Compound; Symmetry; Method; Conventional cell volume (hexagonal axes, Z = 3) [Å³]
Zn3Be2S4Se; R3m; PBEsol; 532.9